{"compound": "MnFe₇", "space_group": "Cmmm", "method": "MACE-MPA-0 (machine-learned potential)", "volume of the conventional unit cell (16 atoms) [Å³]": 187.1, "volume per atom [Å³]": 11.70}